Calculated properties

Within r2SCAN meta-GGA, Ni2InGa in P63/mmc is found to have a L* (CIELAB colour) of 75, a redness (a*) of -5, a CIELAB b* of 6 and a chroma C* of 8.

Fe₃Ni₂ in R-3m was studied in r2SCAN meta-GGA, where its L* (CIELAB colour) equals 81, its redness (a*) equals 2, its CIELAB b* equals 2 and its chroma C* equals 3.

Sr₂PdZn₂ in Amm2 was studied in r2SCAN meta-GGA, where its L* (CIELAB colour) equals 83, its redness (a*) equals -3, its CIELAB b* equals 13 and its chroma C* equals 13.

Within r2SCAN meta-GGA, ZrRuAl₅ in P4/mmm is found to have a L* (CIELAB colour) of 75, a redness (a*) of 3, a CIELAB b* of 6 and a chroma C* of 7.

Ba₂LuO₄ in I4/mmm was studied in r2SCAN meta-GGA, where its L* (CIELAB colour) equals 57, its redness (a*) equals 2, its CIELAB b* equals 54 and its chroma C* equals 54.

AuSnIrS₃ in Cmcm was studied in r2SCAN meta-GGA, where its L* (CIELAB colour) equals 70, its redness (a*) equals 0.00, its CIELAB b* equals -1 and its chroma C* equals 1.

Within r2SCAN meta-GGA, nickel (Ni) in P6₃/mmc is found to have a L* (CIELAB colour) of 87, a redness (a*) of 2, a CIELAB b* of -1 and a chroma C* of 2.

Within r2SCAN meta-GGA, ordered YSe₀.₂S₀.₈ in C2/m is found to have a L* (CIELAB colour) of 87, a redness (a*) of -3, a CIELAB b* of 32 and a chroma C* of 32.

RhPt2Cu in Cmmm was studied in r2SCAN meta-GGA, where its L* (CIELAB colour) equals 89, its redness (a*) equals 1, its CIELAB b* equals 4 and its chroma C* equals 4.

BaIrZn2 in Cmcm was studied in r2SCAN meta-GGA, where its L* (CIELAB colour) equals 78, its redness (a*) equals 1, its CIELAB b* equals 3 and its chroma C* equals 4.

D023 Cu₃Zn was studied in r2SCAN meta-GGA, where its L* (CIELAB colour) equals 91, its redness (a*) equals 2, its CIELAB b* equals 23 and its chroma C* equals 23.

Sr5Si3 in I4/mcm was studied in r2SCAN meta-GGA, where its L* (CIELAB colour) equals 73, its redness (a*) equals -1, its CIELAB b* equals -4 and its chroma C* equals 4.